PET-MAD-S 1.6+D3(BJ) (machine-learned potential) predicts that BrHIY (P6_3mc) has a conventional cell volume (Z = 2) of 193.2 Å³.
BLYP predicts that SnZr3 (Pm-3m) has a conventional cell volume of 93.75 Å³, a number of formula units Z of 1 and a volume per atom of 23.44 Å³.
HISS predicts that AgBaSrZn (F-43m) has a conventional cell volume (Z = 4) of 534.3 Å³.
rVV10 gives GeMgS2 (P6_3mc) a conventional cell volume of 187.5 Å³ and a number of atoms in the cell of 8.
PET-OMat-S (machine-learned potential) predicts that Zr8MgAl (P4/m) has a conventional cell volume of 223.0 Å³ and a number of atoms in the cell of 10.
B3LYP gives melilite-type CdGe2OS6Sr2 a conventional cell volume (Z = 2) of 612.5 Å³.
MACE-MPA-0 (machine-learned potential) gives Mo7Ta (P4/mmm) a conventional cell volume (8 atoms) of 127.8 Å³.
DFT-HSE06 gives chalcopyrite BeGeP2 a conventional cell volume (16 atoms) of 278.1 Å³ and a volume per atom of 17.38 Å³.
DFT-r2SCAN predicts that Ca2O7Ru2 (Ima2) has a conventional cell volume (44 atoms) of 533.3 Å³.
SevenNet-0 (machine-learned potential) predicts that Al2LaLuO6 (I-42m) has a conventional cell volume (Z = 2) of 211.5 Å³ and a volume per atom of 10.58 Å³.
N12 gives Sr3MnN3 (Cmcm) a conventional cell volume of 488.8 Å³ and a number of atoms in the cell of 28.
DFT-HSE06 gives CuIr2Pt (P4/mmm) a conventional cell volume (4 atoms) of 55.15 Å³ and a volume per atom of 13.79 Å³.
DFT (LDA) gives ordered CsK0.5Rb0.5S (P-4m2) a conventional cell volume of 225.9 Å³ and a number of atoms in the cell of 6.
DFT (LDA) predicts that CSi (P-6m2) has a conventional cell volume (2 atoms) of 17.52 Å³ and a volume per atom of 8.759 Å³.
MACE-MPA-0 (machine-learned potential) gives NiOs2W (P4/mmm) a conventional cell volume of 54.77 Å³ and a number of atoms in the cell of 4.
DFT-PBEsol predicts that GaInO4Zn (R3m) has a conventional cell volume (hexagonal axes) of 245.9 Å³ and a number of atoms in the cell of 21.